formula	symmetry	functional	remark	bulk modulus [GPa]	observed
LuIrAl	P-62m	SevenNet-l3i5 (machine-learned potential)	doubtful: it relaxed to a cell whose proportions differ from the given one's by over 8%	140	-
wurtzite InP	P6_3mc, #186	LDA	-	72	InP (F-43m): bulk modulus = 72.5 GPa
Rb3Zr2P5S18	Cc	r²SCAN+rVV10	-	15	-
PuNi3-type GdFe3	-	r2SCAN	-	103	-
Ca3Al2Si4	C2/m, #12	r2SCAN	-	60	-
In2Al4P3As3	P3m1, #156	MACE-MPA-0 (machine-learned potential)	-	75	-
Fe2CoPt5	Pbam, #55	r2SCAN	-	236	-
TiVGe2Si2	F222, #22	PET-MAD-S 1.6 (machine-learned potential)	-	138	-
Cd2ScSbO6	R3, #146	r2SCAN	-	168	-
Y8PtSe4S3	R-3m	r2SCAN	-	80	-
CeVOTe2	C2/m, #12	r2SCAN	-	64	-
Co3InGe2	P6/mmm, #191	r2SCAN	-	134	-
AuIn2	Fm-3m, #225	PBEsol, Reuss's bound at 300 K, on the crystal relaxed again in that	-	63	-
Pd12ZnSb3	P4/mmm, #123	r2SCAN	-	161	-
α-Zn3V2O8	-	r2SCAN	-	131	bulk modulus = 120 GPa (kagome staircase, orthorhombic, XRD under pressure)
HgZn2Te3	Cc	r²SCAN+rVV10	-	49	-